DFT results

r²SCAN run on Fr1 Mn5 Se8 in #12 finished: E_hull = 22 meV/atom, N(EF) = 0.50 per eV per atom, Sommerfeld constant without mass enhancement = 16.4 mJ/(mol K²), ρ = 5.72 g/cm³, ΔEf with SOC = -0.860 eV per atom
r²SCAN run on LiMgCdF6 in P42nm finished: E_hull = 90 meV/atom, crystal binding energy relative to isolated atoms = 3.80 eV per atom, N(EF) = 0.62 per eV per atom, Sommerfeld constant without mass enhancement = 13.23 mJ/(mol K²), ρ = 4.01 g/cm³
a learned potential, harmonic, at constant volume, without any electrons' part, on a structure that the potential relaxed and DFT didn't run on BaTa2Si4O14 in Pc finished: harmonic vibrational heat capacity at T = 298 K using a machine-learning force field (MLFF) = 346 J/(mol K)
r2SCAN, harmonic run on Al1 Hf2 Nb1 in #123 finished: band-edge frequency ratio f_upper/f_lower of the first phononic bandgap calculated with r2SCAN (1 if no gap exists) = 1.38, r2SCAN-calculated energy of zero-point motion = 28.2 meV/atom, phonon entropy at 298 K calculated with r2SCAN = 146.4 J/(mol K)